At the r²SCAN with spin–orbit coupling level, positive charge carriers (holes) in Cd2SeTe (space group I-42d) (remark: The undoped crystal's own electrons and holes change the coefficient by 10 μV/K or more up to 10¹⁸ per cm³ at 900 K, and the second set's often at heavier doping and lower temperature too. Those values hang on the gap, and on giving electrons and holes the same relaxation time. r2SCAN usually makes a gap too narrow. HSE06 gives these bands a gap of 1.27 eV) shows a S (900 K, doping 1e+18 cm⁻³) of 605 uV/K, a S (900 K, doping 1e+19 cm⁻³) of 456 uV/K, a S (900 K, doping 1e+20 cm⁻³) of 265 uV/K and a S (900 K, doping 1e+21 cm⁻³) of 110 uV/K.
At the HSE06 with spin–orbit coupling level, electrons in LiLa4AuO8 (space group Cmmm) shows a S (900 K, doping 1e+18 cm⁻³) of -691 uV/K, a S (900 K, doping 1e+19 cm⁻³) of -493 uV/K, a S (900 K, doping 1e+20 cm⁻³) of -295 uV/K and a S (900 K, doping 1e+21 cm⁻³) of -103 uV/K.